DFT results

We ran r²SCAN on Pb3CdO4 in P-43n and found that its cell volume (Z = 2) is 284.8 Å³.